{"formula": "Ba3SrPd", "sg": "#221", "xc": "r²SCAN", "unit cell volume (5 atoms) [Å³]": 262.4}